LiSr3SbO6 [R-3c] / the Bethe-Salpeter equation for an X-ray absorption spectrum (on r2SCAN's bands) / σ_abs at the first O K-edge XAS peak (BSE) 1.38 Mb
Cu3Ta7O19 [P6_3/m, hexagonal] / the Bethe-Salpeter equation for an X-ray absorption spectrum (on r2SCAN's bands) (remark: at one of O's 5 sites) / σ_abs at the first O K-edge XAS peak (BSE) 1.60 Mb